Simulation summary

According to r²SCAN, Ti₃NbGa₂C₂ in P3m1, No. 156 has a mean interband ε2 from 800 to 2500 nm of 29.
According to r²SCAN+rVV10, La₃N₂ in P3̄m1, No. 164 has a mean interband ε2 from 800 to 2500 nm of 18.